DFT results

Within r2SCAN, Y2AgAu3Zn4 in P-4m2 is found to have a bare Drude plasma energy of 5.50 eV, a minimum principal-axis bare plasma energy ħω_p,min of 4.25 eV, a lowest-energy plasmon of 10.64 eV, a localised surface plasmon Q factor (−ε1/ε2) for 633 nm light of 1.6, a fraction of incident sunlight absorbed by an opaque specimen of 27 % and a light transmittance τv of a 10 nm layer of 44 %. Ba2Pd4InAs3 in P-4m2 was studied in r2SCAN, where its bare Drude plasma energy equals 3.80 eV, its minimum principal-axis bare plasma energy ħω_p,min equals 2.39 eV, its lowest-energy plasmon equals 12.30 eV, its localised surface plasmon Q factor (−ε1/ε2) for 633 nm light equals 0.58, its fraction of incident sunlight absorbed by an opaque specimen equals 44 % and its light transmittance τv of a 10 nm layer equals 51 %. Within r2SCAN, Sc3HfPt2 in Pmc21 is found to have a bare Drude plasma energy of 2.33 eV, a minimum principal-axis bare plasma energy ħω_p,min of 2.01 eV, a lowest-energy plasmon of 13.51 eV, a fraction of incident sunlight absorbed by an opaque specimen of 50 %, a light transmittance τv of a 10 nm layer of 28 % and a hyperbolic window width of 0.00 eV. Ce2CoIn8 in P4/mmm was studied in r2SCAN, where its bare Drude plasma energy equals 3.03 eV, its minimum principal-axis bare plasma energy ħω_p,min equals 2.23 eV, its lowest-energy plasmon equals 12.34 eV, its localised surface plasmon Q factor (−ε1/ε2) for 633 nm light equals 0.27, its fraction of incident sunlight absorbed by an opaque specimen equals 37 % and its light transmittance τv of a 10 nm layer equals 20 %. Within r2SCAN, LaOsSi in P4/nmm is found to have a bare Drude plasma energy of 3.49 eV, a minimum principal-axis bare plasma energy ħω_p,min of 3.33 eV, a lowest-energy plasmon of 7.68 eV, a fraction of incident sunlight absorbed by an opaque specimen of 54 %, a light transmittance τv of a 10 nm layer of 31 % and a hyperbolic window width of 0.00 eV. VRuRh6 in P4/mmm was studied in r2SCAN, where its bare Drude plasma energy equals 5.82 eV, its minimum principal-axis bare plasma energy ħω_p,min equals 5.59 eV, its lowest-energy plasmon equals 9.40 eV, its localised surface plasmon Q factor (−ε1/ε2) for 633 nm light equals 0.52, its fraction of incident sunlight absorbed by an opaque specimen equals 22 % and its light transmittance τv of a 10 nm layer equals 7 %. VRh in P4/mmm was studied in r2SCAN, where its bare Drude plasma energy equals 7.10 eV, its minimum principal-axis bare plasma energy ħω_p,min equals 7.03 eV, its lowest-energy plasmon equals 11.69 eV, its fraction of incident sunlight absorbed by an opaque specimen equals 34 %, its light transmittance τv of a 10 nm layer equals 9 % and its hyperbolic window width equals 0.00 eV. Within r2SCAN, TiRhIrGa in F-43m is found to have a bare Drude plasma energy of 3.02 eV, a lowest-energy plasmon of 15.46 eV, a fraction of incident sunlight absorbed by an opaque specimen of 51 %, a light transmittance τv of a 10 nm layer of 21 % and a mean imaginary part of the interband dielectric function from 800 to 2500 nm of 23. BaCu3Zn2 in P6/mmm was studied in r2SCAN, where its bare Drude plasma energy equals 5.88 eV, its minimum principal-axis bare plasma energy ħω_p,min equals 4.65 eV, its lowest-energy plasmon equals 9.67 eV, its localised surface plasmon Q factor (−ε1/ε2) for 633 nm light equals 1.5, its fraction of incident sunlight absorbed by an opaque specimen equals 29 % and its light transmittance τv of a 10 nm layer equals 46 %. Within r2SCAN, YMg2Au in F-43m is found to have a bare Drude plasma energy of 3.42 eV, a lowest-energy plasmon of 12.12 eV, a localised surface plasmon Q factor (−ε1/ε2) for 633 nm light of 0.26, a fraction of incident sunlight absorbed by an opaque specimen of 45 %, a light transmittance τv of a 10 nm layer of 43 % and a mean imaginary part of the interband dielectric function from 800 to 2500 nm of 36. NiSbP in P2_13 was studied in r2SCAN, where its bare Drude plasma energy equals 2.12 eV, its lowest-energy plasmon equals 19.19 eV, its fraction of incident sunlight absorbed by an opaque specimen equals 41 %, its light transmittance τv of a 10 nm layer equals 11 % and its mean imaginary part of the interband dielectric function from 800 to 2500 nm equals 28. Cu4P in I-42m was studied in r2SCAN, where its bare Drude plasma energy equals 4.53 eV, its minimum principal-axis bare plasma energy ħω_p,min equals 3.32 eV, its lowest-energy plasmon equals 16.46 eV, its interband threshold energy Eib equals 0.31 eV, its fraction of incident sunlight absorbed by an opaque specimen equals 45 % and its light transmittance τv of a 10 nm layer equals 19 %. Ag6Zn3Al2 in R-3m was studied in r2SCAN, where its bare Drude plasma energy equals 7.05 eV, its minimum principal-axis bare plasma energy ħω_p,min equals 6.88 eV, its lowest-energy plasmon equals 9.52 eV, its localised surface plasmon Q factor (−ε1/ε2) for 633 nm light equals 1.2, its fraction of incident sunlight absorbed by an opaque specimen equals 19 % and its light transmittance τv of a 10 nm layer equals 24 %. α-TmAlB4 was studied in r2SCAN, where its bare Drude plasma energy equals 4.19 eV, its minimum principal-axis bare plasma energy ħω_p,min equals 3.28 eV, its lowest-energy plasmon equals 19.94 eV, its localised surface plasmon Q factor (−ε1/ε2) for 633 nm light equals 0.06 and its fraction of incident sunlight absorbed by an opaque specimen equals 46 %. TaVRhIr in I-4m2 was studied in r2SCAN, where its bare Drude plasma energy equals 4.42 eV, its lowest-energy plasmon equals 9.69 eV, its fraction of incident sunlight absorbed by an opaque specimen equals 40 %, its light transmittance τv of a 10 nm layer equals 15 % and its mean imaginary part of the interband dielectric function from 800 to 2500 nm equals 37. Within r2SCAN, ErNi2B2C in I4/mmm is found to have a bare Drude plasma energy of 4.76 eV, a minimum principal-axis bare plasma energy ħω_p,min of 4.54 eV, a lowest-energy plasmon of 19.55 eV, a fraction of incident sunlight absorbed by an opaque specimen of 45 %, a light transmittance τv of a 10 nm layer of 26 % and a hyperbolic window width of 0.00 eV. Sc3Ru3GeP2 in P-62m was studied in r2SCAN, where its bare Drude plasma energy equals 3.88 eV, its minimum principal-axis bare plasma energy ħω_p,min equals 1.35 eV, its lowest-energy plasmon equals 20.73 eV, its fraction of incident sunlight absorbed by an opaque specimen equals 47 %, its light transmittance τv of a 10 nm layer equals 27 % and its hyperbolic window width equals 1.10 eV. Within r2SCAN, Ca3PdCu8 in R3m is found to have a bare Drude plasma energy of 4.11 eV, a minimum principal-axis bare plasma energy ħω_p,min of 3.90 eV, a lowest-energy plasmon of 9.35 eV, a localised surface plasmon Q factor (−ε1/ε2) for 633 nm light of 0.64, a fraction of incident sunlight absorbed by an opaque specimen of 31 % and a light transmittance τv of a 10 nm layer of 35 %. Within r2SCAN, MgNiP in P4/nmm is found to have a bare Drude plasma energy of 4.12 eV, a minimum principal-axis bare plasma energy ħω_p,min of 3.55 eV, a lowest-energy plasmon of 18.52 eV, a fraction of incident sunlight absorbed by an opaque specimen of 53 %, a light transmittance τv of a 10 nm layer of 47 % and a hyperbolic window width of 0.00 eV. Within r2SCAN, Mg4Pd2InAl in P-6m2 is found to have a bare Drude plasma energy of 6.14 eV, a minimum principal-axis bare plasma energy ħω_p,min of 4.44 eV, a lowest-energy plasmon of 13.33 eV, a localised surface plasmon Q factor (−ε1/ε2) for 633 nm light of 0.35, a fraction of incident sunlight absorbed by an opaque specimen of 35 % and a light transmittance τv of a 10 nm layer of 28 %. Within r2SCAN, CaHfZrIr2 in I-4m2 is found to have a bare Drude plasma energy of 3.72 eV, a minimum principal-axis bare plasma energy ħω_p,min of 3.26 eV, a lowest-energy plasmon of 13.43 eV, a fraction of incident sunlight absorbed by an opaque specimen of 51 %, a light transmittance τv of a 10 nm layer of 33 % and a hyperbolic window width of 0.00 eV. Within r2SCAN, SrAu2Al in Pnma is found to have a bare Drude plasma energy of 3.44 eV, a minimum principal-axis bare plasma energy ħω_p,min of 2.44 eV, a lowest-energy plasmon of 10.66 eV, a localised surface plasmon Q factor (−ε1/ε2) for 633 nm light of 0.40, a fraction of incident sunlight absorbed by an opaque specimen of 38 % and a light transmittance τv of a 10 nm layer of 31 %. Within r2SCAN, FePt5Cu2 in I4/mmm is found to have a bare Drude plasma energy of 4.47 eV, a minimum principal-axis bare plasma energy ħω_p,min of 4.27 eV, a lowest-energy plasmon of 23.24 eV, a localised surface plasmon Q factor (−ε1/ε2) for 633 nm light of 0.40, a fraction of incident sunlight absorbed by an opaque specimen of 30 % and a light transmittance τv of a 10 nm layer of 15 %. Ir6GaAl5 in Cmmm was studied in r2SCAN, where its bare Drude plasma energy equals 4.40 eV, its fraction of incident sunlight absorbed by an opaque specimen equals 49 %, its light transmittance τv of a 10 nm layer equals 33 % and its mean imaginary part of the interband dielectric function from 800 to 2500 nm equals 24.